Simulation summary

Within MACE-MPA-0 (machine-learned potential), Ti2VW3 [P4/mmm] is found to have a minimum optical phonon frequency ω_min at the Γ point (imaginary modes negative) of 62.57 cm^-1. TaPt8 [I4/mmm] was studied in DFT-PBEsol, where its minimum optical phonon frequency ω_min at the Γ point (imaginary modes negative) equals 91.54 cm^-1. MgZn3Sn4As8 [P1] was studied in DFT-PBEsol, where its minimum optical phonon frequency ω_min at the Γ point (imaginary modes negative) equals 42.46 cm^-1. VMoP2 [Imm2] was studied in PET-MAD-S 1.6 (machine-learned potential), where its minimum optical phonon frequency ω_min at the Γ point (imaginary modes negative) equals 188.0 cm^-1.